First-principles data

| Crystal | Symmetry | System | Functional | Result |
|---|---|---|---|---|
| BaLaCuS3 | Pnma | (101) surface, ending in Ba over S, S and S, from the bulk band edges | r2SCAN | surface electron affinity χ 1.67 eV |
| lithium thiophosphate | Pmn21 | - | r2SCAN | calculated E_g^dir 3.17 eV |